Simulation summary

orthorhombic CoAl3 [Cmcm] by DFT-r2SCAN -> nearest-neighbour bond length d(Co–Al) 2.42 angstrom